With HSE06, we obtain for the S_O–Si_Zn center in zinc oxide (ZnO) (remark: shallow levels aren't counted) an only stable charge state of 2 e.

With HSE06, we obtain for the Sn_Ga–Sn_Ga center in IGZO (InGaZnO4) (P2/m) (alloy in an ordered configuration) (remark: shallow levels aren't counted) an only stable charge state of 2 e.

With HSE06, we obtain for the Sb_Ge–H_i center in germanium (Ge) (remark: shallow levels aren't counted) an only stable charge state of 0 e.